Computed values

DFT-HSE06 predicts that a (110)-oriented surface of Ga3PAs2 (C2221, no. 20) (5.3 Å thick film) (remark: doubtful: the cells may differ in a second way, such as a distortion that only some of them made, so their differences needn't come from the stated change) has an E_vac − E_VBM of 5.04 eV. DFT-HSE06 gives Na2TlAsBr6 (R3, no. 146) a theoretical smallest direct gap of 2.96 eV, a theoretical band gap in the presence of spin-orbit coupling of 2.66 eV and a theoretical SOC-corrected minimum direct gap of 2.68 eV. DFT-r2SCAN gives MgZnSSe (P-4m2) an a of 4.001 Å, a lattice constant c of 11.36 Å, a ρ_calc of 3.665 g/cc and an average nearest-neighbour interatomic distance of 2.424 Å. DFT-r2SCAN gives Pd2AgCd3 (P4/mmm, no. 123) an imaginary dielectric function ε2 (interband only) at 3 eV of 8.0 and an imaginary dielectric function ε2 (interband only) at 5 eV of 4.2. DFT-r2SCAN gives La3Ti2TaO11 (Pmc21, no. 26) a Bader partial charge averaged over La sites of 2.21 e, a Bader partial charge averaged over Ti sites of 2.30 e, a Bader partial charge averaged over Ta sites of 3.02 e and a Bader partial charge averaged over O sites of -1.30 e. DFT-r2SCAN predicts that BaSr4Al5Sn (P-6m2) has an electronic density of states N(EF) with SO coupling of 0.37 per eV per atom. r2SCAN+rVV10 gives Tl2CS3 (C2/c) a linear pressure coefficient of Eg of -245 meV/GPa, a theoretical volume deformation potential of the band gap aV of 4.53 eV, a theoretical direct-gap volume deformation potential aV of 1.87 eV and a bulk modulus of 18.5 GPa. DFT-r2SCAN predicts that a self-localized hole in Ca11Al14O32 (C2, no. 5) has a trapping energy E_trap of 1.25 eV, a level energy relative to the VBM (E − E_VBM) of 2.54 eV and a lattice deformation energy of 1.29 eV. r2SCAN+rVV10 predicts that PuHBrCl (R3m, no. 160) has a splitting between the top valence band and the next same-spin band of 0.00 eV. DFT-PBEsol predicts that CoPtAl2 (Pmc21, no. 26) (with the lattice vectors of CoCuAl2) has a net spin moment of 0.04 μB/atom. PET-OMAD-S (machine-learned potential) gives SnSi11 (Pmm2) a ΔHf of 0.04 eV per atom. r2SCAN+rVV10 gives β-W(111) on a Ge2Sb2Te5(0001) substrate a minimum atom–atom distance between film and substrate of 2.69 Å and an interfacial dipole energy of -0.56 eV. DFT-r2SCAN predicts that Mn2AsP (Pmma) has a net spin moment of 1.75 μB/atom. rVV10 gives a Zn atom occupying a Cu lattice site (Zn_{Cu}) in TlCuS (P4/nmm, no. 129) (1-in-8 replacement) a substitutional energy of -0.24 eV. r2SCAN+rVV10 gives TiTe2(0001) on an AlGaAs2(112) [zincblende (110)] substrate (remark: this method failed a lab check: work of separation) an ideal work of separation of 0.253 J/m². DFT-r2SCAN gives Sc3NiC4 (Immm) a ΔHf of -0.54 eV per atom. r2SCAN + SOC gives Cs2RbBi2Cl9 (P321, no. 150) a spin-orbit-induced spin splitting in the valence band of 2 meV, a spin splitting of the conduction band of 17 meV and a SOC-induced spin-splitting parameter α (conduction band) of 0.22 eV Å. DFT-r2SCAN predicts that a (10-1)-oriented surface of MnNb3O6 (C2/m, no. 12) (outermost layer 4 O, subsurface a half-occupied layer of Mn and Nb) has a surface energy per unit area of 0.97 J/m². r2SCAN+rVV10 predicts that Y8As3PTe4 (R-3m, no. 166) has a reflection dip wavelength λ_dip of 710 nm and a reflectivity at the dip wavelength of 19 %. r2SCAN+rVV10 predicts that C6H4KNO3 (P21/c, no. 14) has a nearest-neighbour C–H distance of 1.08 Å, a nearest-neighbour O–N distance of 1.24 Å, a nearest-neighbour C–O distance of 1.27 Å, a nearest-neighbour C–N distance of 1.40 Å and a nearest-neighbour K–O distance of 2.67 Å. DFT-HSE06 predicts that Al3Ga4N4P3 (Imm2, no. 44) has a theoretical bandgap energy of 0.73 eV. r2SCAN+U predicts that SrMn2F6 (C2/m, no. 12) has a hole eff. mass (4° from bc-plane normal) of 5.9 m₀ and a hole effective mass at 4° from the c axis of 40 m₀. r2SCAN+rVV10 with HSE06 band edges predicts that the TeO3(10-11)/ZnF2(100) heterojunction has a barrier height for holes going from TeO3 to ZnF2 of 1.18 eV and a barrier height for electrons going from ZnF2 to TeO3 of -1.83 eV. r2SCAN+rVV10 predicts that BaAsF (Cmcm, no. 63) (remark: metallic, and in good metals electrons carry most of the heat) has a Pugh's ratio B/G of 1.86, a P-wave velocity VP of 3.96 km/s, a speed of sound (transverse waves) of 2.22 km/s, an average sound velocity of 2.47 km/s, a T_Debye of 256 K and a minimum phonon thermal conductivity of 0.57 W m⁻¹ K⁻¹. DFT-r2SCAN gives MgZn3(CO3)4 (R-3, no. 148) (at T = 600 K) a cutoff frequency for 50% of the phonon heat transport of 91 cm⁻¹ and a cutoff frequency for 90% of the phonon heat transport of 282 cm⁻¹. r2SCAN+U predicts that inverse spinel NiFe2O4 (Imma, no. 74) (at T = 600 K) has a cubic force at classical thermal amplitudes (% of harmonic) of 25, a percentage contribution of four-phonon processes to the scattering of heat-carrying phonons of 8 and a percentage of κ_lat carried by phonon coherences of 5. DFT-PBEsol gives chalcopyrite InGaP2 (remark: doubtful) an average ε∞ of 11.08 and an isotropically averaged refractive index n(λ → ∞) of 3.329. DFT-r2SCAN predicts that Hf11N12 (Cmcm, no. 63) (spin-unpolarized) has a theoretical bandgap energy of 0.00 eV. DFT-r2SCAN gives SrAuZnGa2 (I-4m2, no. 119) (remark: metallic, and in good metals electrons carry most of the heat) a Pugh's ratio B/G of 2.66, a P-wave velocity VP of 3.60 km/s, a speed of sound (transverse waves) of 1.80 km/s, an average sound velocity of 2.02 km/s, a T_Debye of 219 K and a minimum phonon thermal conductivity of 0.53 W m⁻¹ K⁻¹. DFT-r2SCAN predicts that RhCuZnGa (F-43m, no. 216) has a ΔHf of -0.35 eV per atom. r2SCAN+rVV10 gives BeSe(110) on an AlN(11-20) substrate an ideal work of separation of 0.678 J/m², a minimum atom–atom distance between film and substrate of 1.58 Å and an interfacial dipole energy of 1.30 eV. DFT-HSE06 predicts that rock-salt TiC (-0.75% uniaxial deformation along [001]) has a lowest zone-centre optic mode frequency (negative when imaginary) of 525.7 cm⁻¹.